compound & symmetry & case & functional & remark & surface energy [J/m2] \\
\hline
BaCu2Te2 & Pnma & (010) surface, 4.4 Å film & BEEF-vdW & doubtful: it includes the strain energy of another functional's geometry & 0.38 \\
Li$_{5}$MgPb$_{3}$ & P3m1 & (10$\bar{1}$0) surface plane & r²SCAN & - & 0.47 \\
MnFeCoRh & F-43m & (111) surface & r²SCAN & - & 2.44 \\
Y$_{4}$Ga$_{2}$O$_{9}$ & P2$_{1}$/c & (10$\bar{1}$) surface plane & r²SCAN & - & 0.94 \\
Ni8Ir18Sn & Immm & (001) surface, no spin & r²SCAN & - & 2.43 \\
perovskite barium uranate(IV) & Pnma & (100) surface plane & r2SCAN+rVV10 & - & 0.86 \\
Y$_{2}$Ni$_{2}$In & P4/mbm & (211) surface plane, non-spin-polarized & r²SCAN & - & 1.25 \\
Pb$_{3}$Cu$_{6}$ZnFe$_{2}$S$_{12}$ & I$\bar{4}$ & (103) surface plane & r²SCAN & - & 0.35 \\
Sr$_{2}$MgTeO$_{6}$ & C2/m & (110) surface plane & r2SCAN+rVV10 & - & 1.56 \\
Rb2AgAsS4 & P-1 & (10-1) surface, ending in Ag over Rb2S2 & r2SCAN+rVV10 & - & 0.26 \\
Mn3Co4Ga & I4/mmm & (100) surface & r²SCAN & - & 2.22 \\
AlMoO$_{3}$ & R$\bar{3}$ & (2$\bar{1}$$\bar{1}$3) surface plane & r2SCAN+U & - & 1.79 \\
MgGa2 & I4/mmm & (110) surface, 4.3 Å film & r²SCAN & - & 0.60 \\
MoMnGaC & P-3m1 & (11-20) surface, 7.4 Å film & r²SCAN & - & 2.11 \\
double perovskite Ba$_{2}$MgTeO$_{6}$ & - & (100) surface plane, outermost layer half a layer of Ba, subsurface O & r²SCAN & - & 1.30 \\
CaAu2O2 & I41/amd & (211) surface & r2SCAN+rVV10 & perhaps lowered by a distortion & 0.83 \\
Y$_{3}$Pt$_{2}$Ge$_{3}$ & Cmcm & (010) surface plane & r²SCAN & - & 1.05 \\
FeNi2Ge3 & Pnma & (011) surface & PBEsol & - & 1.73 \\
YAlTeO$_{6}$ & P312 & (20$\bar{2}$1) surface plane & r²SCAN & may be polar & 1.61 \\
PdPtB & Fdd2 & (110) surface plane & r²SCAN & - & 1.40 \\
Bi2Ti2O7 & P32 & (2-1-11) surface & r²SCAN & - & 0.87 \\
In4P3Sb & R3m & (11-20) surface, 10.7 Å film & LDA & doubtful: it includes the strain energy of another functional's geometry & 0.62 \\
PtAg$_{3}$ & Pm$\bar{3}$m & (311) surface plane, 7.3 Å thick film & HSE03 & doubtful: it includes the strain energy of another functional's geometry & 1.14 \\
Zr$_{2}$RhAu$_{3}$ & P4/mmm & (102) surface plane & r²SCAN & perhaps lowered by a distortion & 1.36 \\